First-principles data

r²SCAN+rVV10 predicts that ordered Cd₀.₅Zn₀.₅Te (#156) has a vibrational entropy at 50 K of 17.6 J/(mol K), a vibrational entropy at 100 K of 39.8 J/(mol K), a vibrational entropy at 200 K of 70.0 J/(mol K), a vibrational entropy at 298 K of 89.0 J/(mol K), a vibrational entropy at 600 K of 123.4 J/(mol K) and a vibrational entropy at 1000 K of 148.6 J/(mol K). r2SCAN predicts that SrMg₂Al₂N₄ (#8) has a vibrational entropy at 50 K of 5.4 J/(mol K), a vibrational entropy at 100 K of 26.1 J/(mol K), a vibrational entropy at 200 K of 82.8 J/(mol K), a vibrational entropy at 298 K of 137.7 J/(mol K), a vibrational entropy at 600 K of 267.3 J/(mol K) and a vibrational entropy at 1000 K of 374.4 J/(mol K). r²SCAN+rVV10 predicts that BaAgSb (#194) has a vibrational entropy at 50 K of 27.3 J/(mol K), a vibrational entropy at 100 K of 65.7 J/(mol K), a vibrational entropy at 200 K of 113.1 J/(mol K), a vibrational entropy at 298 K of 142.2 J/(mol K), a vibrational entropy at 600 K of 194.1 J/(mol K) and a vibrational entropy at 1000 K of 232.2 J/(mol K). r²SCAN+rVV10 gives Mg₂ZnTe₃ (#9) a vibrational entropy at 50 K of 40.8 J/(mol K), a vibrational entropy at 100 K of 96.0 J/(mol K), a vibrational entropy at 200 K of 178.2 J/(mol K), a vibrational entropy at 298 K of 233.4 J/(mol K), a vibrational entropy at 600 K of 334.8 J/(mol K) and a vibrational entropy at 1000 K of 411.0 J/(mol K).